Computed values

Q: What does r²SCAN give for TlNiIO₆ (space group P312)?
A: The E_form is -0.7 eV/atom.

Task: estimate the r²SCAN result for Pr₂SiO₄(CN₂) (space group P1̄).
Answer: E_form -2.5 eV/atom